First-principles data

HfZrSe4 (P21/m) was studied in MACE-MPA-0 (machine-learned potential) (remark: doubtful: it relaxed to a cell whose proportions differ from the given one's by over 8%), where its cell volume V equals 375.6 Å³ and its number of atoms in the cell equals 12.
Rb2CuInBr6 (R3) was studied in HSEsol, where its unit-cell volume (hexagonal axes) equals 959.7 Å³ and its number of atoms in the cell equals 30.
Within r²SCAN, Ag2ZnGeS2Te2 (Fmm2) is found to have a volume of the unit cell of 826.0 Å³ and a number of atoms in the cell of 32.
HfTiTa6Si4 (Amm2) was studied in r²SCAN+SOC, where its volume of the unit cell equals 387.9 Å³, its number of atoms in the cell equals 24 and its volume per atom equals 16.16 Å³.
Li4CoSn2S7 (C2) was studied in r²SCAN, where its cell volume equals 600.6 Å³, its number of formula units Z equals 2 and its volume per atom equals 21.45 Å³.
Within r²SCAN, Ag12Zn3Ga (P4/mmm) is found to have a volume of the unit cell (16 atoms) of 265.4 Å³.
Within r²SCAN+rVV10, Ca3Ru(CN)4 (P-1) is found to have a unit cell volume of 179.4 Å³, a number of atoms in the cell of 12 and a volume per atom of 14.95 Å³.
tetragonal WO3 (P4/nmm) was studied in SevenNet-l3i5 (machine-learned potential), where its volume of the conventional unit cell (8 atoms) equals 115.7 Å³.